DFT results

When SrFeReN4 (space group P-42c) is calculated with DFT-r2SCAN, the cell volume V (Z = 2) is 210.8 Å³ and the volume per atom is 15.06 Å³.
We ran HSE03 on cubic AgAl (space group Pm-3m) and found that its unit cell volume (2 atoms) is 33.76 Å³.
When PbCuTe2 (space group P4/mmm) is calculated with DFT-PBEsol, the conventional cell volume (4 atoms) is 107.1 Å³.
When orthorhombic Mg2Hg2STe3 (space group Pmm2) is calculated with DFT-PBEsol, the conventional cell volume is 249.4 Å³ and the number of formula units Z is 1.
When monoclinic CdTeSe2 (space group C2/m) is calculated with SevenNet-0 (machine-learned potential), the cell volume (8 atoms) is 223.3 Å³ and the volume per atom is 27.91 Å³.
We ran DFT-r2SCAN on rhombohedral MgScSe2 (space group R-3m) and found that its unit-cell volume (hexagonal axes) is 245.7 Å³ and its number of formula units Z is 3.
We ran DFT-PBEsol on trigonal WTaNb2C2 (space group P3m1) and found that its volume of the unit cell (6 atoms) is 80.16 Å³.
We ran r2SCAN+rVV10 on C6H18SSi2 (space group C2/c) and found that its unit cell volume is 1063 Å³ and its number of formula units Z is 4.
When tetragonal ordered Ba0.5Sr0.5HfO3 (space group P4/mmm) is calculated with DFT-PBE, the volume of the conventional unit cell is 145.0 Å³ and the number of atoms in the cell is 10.
When trigonal NiRu2Al3 (space group P-3m1) is calculated with DFT-r2SCAN, the cell volume V (Z = 1) is 76.32 Å³ and the volume per atom is 12.72 Å³.
When hcp Cu (space group P63/mmc) is calculated with PET-MAD-S 1.6 (machine-learned potential), the volume of the unit cell is 22.90 Å³ and the number of atoms in the cell is 2.
When alpha-ZrSi (space group Pnma) is calculated with OFR2, the unit cell volume is 139.5 Å³, the number of formula units Z is 4 and the volume per atom is 17.43 Å³.